SrZnOSe (P63mc) by r2SCAN → cell volume per atom 20.7 Å3/atom
Na2MoO3S (P21/m) by r2SCAN+rVV10 → formation energy per atom -1.90 eV atom⁻¹
alpha-HgI2 (P42/nmc), sheet, 5 layers by MACE-MPA-0+D3(BJ) (machine-learned potential) → cleavage energy E_cl 0.20 J m⁻²
Gd3MgN (Pm-3m) by r2SCAN → formation energy per atom -0.74 eV atom⁻¹
PuVO3 (Pnma) by r2SCAN+U → ρ 9.66 g/cm³, energy relative to competing phases -27 meV atom⁻¹; vs observed: density = 9.465 g/cm³ (perovskite, from unit-cell volume)
RbKTe (F-43m) by PBEsol → extraordinary minus ordinary refractive index 0.000
Al4CO4 (Cc) by PBEsol, fully quasi-harmonic → direction-averaged CLTE (PBEsol, full QHA, T = 300 K) 2.5 ppm/°C
chalcopyrite CdGeP2 (I-42d) by r2SCAN with independent particles and r2SCAN's gap, where absorption reaches 1 per μm → photon energy at which the absorption coefficient reaches 1 μm⁻¹ 1.43 eV